First-principles data

compound & symmetry & system & method & result \\
\hline
Remeika phase La$_3$Ru$_4$Sn$_{13}$ & - & - & r2SCAN meta-GGA & electric field gradient V$_{zz}$ at La 12.2 ×10²¹ V/m²; asymmetry parameter η of the La EFG tensor 0.00; modulus of the lanthanum nuclear quadrupole coupling e²Qq/h 60.7 MHz; frequency of the uppermost La NQR line 13.0 MHz; electric field gradient V$_{zz}$ at Ru 2.59 ×10²¹ V/m²; asymmetry parameter η of the Ru EFG tensor 0.00 \\
film of Cr(110) on ZnO(10$\bar{1}$0) (wurtzite type) & - & - & r2SCAN+rVV10 with HSE06 band edges & Φ$_{Bn}$ -0.21 eV \\
Ge(TeO$_3$)$_2$ & P2$_1$/c & carbon replacing oxygen ($\mathrm{C_{O}}$), lattice site 4e (0.29, 0.15, 0.99), growth environment where the defect forms most readily & r2SCAN with HSE06 band edges & charge-state +1 formation energy (E$_F$ at the VB maximum) 3.36 eV; charge-state -1 formation energy (E$_F$ at the VB maximum) 9.08 eV; charge-state -2 formation energy (E$_F$ at the VB maximum) 12.33 eV \\
Lu3Al5O12 & Ia-3d & interstitial H, in the growth that favours it most & r2SCAN with HSE06 band edges & charge-state +1 formation energy (E$_F$ at the VB maximum) -1.90 eV; charge-state -1 formation energy (E$_F$ at the VB maximum) 6.88 eV \\
Sc$_2$Zr$_3$Zn$_2$ & R3m & - & r2SCAN meta-GGA & ε$_2$ at 0.5 eV excluding the intraband (Drude) term 89; ε$_2$ at 0.75 eV excluding the intraband (Drude) term 48; ε$_2$ at 1 eV excluding the intraband (Drude) term 44; ε$_2$ at 1.25 eV excluding the intraband (Drude) term 31; ε$_2$ at 1.5 eV excluding the intraband (Drude) term 33; ε$_2$ at 2 eV excluding the intraband (Drude) term 29 \\
RhGa$_2$ & Cmcm & - & r2SCAN meta-GGA & density of states at the Fermi level 0.31 per eV per atom \\
Mo2CrNiN & P4/mmm & - & PBEsol+DMFT & maximum PM-phase persistent d-shell moment 0.607 μ_B; maximum instantaneous local moment of a d shell 2.095 μ_B; quasiparticle mass enhancement 1/Z 1.450 \\
Zn$_7$S$_2$Se$_2$Te$_3$ & R3m & - & r2SCAN meta-GGA & CBM effective mass 0.15 m₀ \\
BiSiTe3 & P-31m & (11-26) surface, ending in 1.5 Te (out of BiSiTe3) over Si0.5Te1.5 (out of BiSiTe3), BiSi0.5Te1.5 (out of BiSiTe3), BiSiTe1.5 (out of BiSiTe3) and BiSiTe3, from the bulk band edges & r2SCAN+rVV10 & surface ionization potential (IP) 5.21 eV \\
LiMnVF$_6$ & P4$_2$nm & (100) surface plane, terminated by 3 F over LiMnV & r2SCAN+U & surface formation energy 0.75 J m-2 \\
VB$_3$ & R$\bar{3}$m & - & r2SCAN meta-GGA & mean atoms-in-molecules (AIM) basin volume for V 8.3 Å3; mean atoms-in-molecules (AIM) basin volume for B 7.6 Å3 \\
CoGaF$_5$ & C2/c & - & r2SCAN+U & minimum gallium–fluorine bond distance d$_{min}$ 1.85 angstrom; minimum cobalt–fluorine bond distance d$_{min}$ 1.96 angstrom \\